{"formula": "HfZrSi2", "sg": "Amm2", "xc": "r²SCAN", "mean interband ε″ (800–2500 nm)": 37}
{"formula": "ZrNbAl6", "sg": "P4/mmm, No. 123", "xc": "r²SCAN", "imaginary part of the interband dielectric function at 3 eV": 25, "imaginary part of the interband dielectric function at 5 eV": 15}